First-principles data

Within r2SCAN on a learned potential's paths, P diffusing interstitially in 2-MnP₄ (P1̄, #2) (path: the easiest that leads in all three directions) is found to have a 3D migration barrier of 1.51 eV.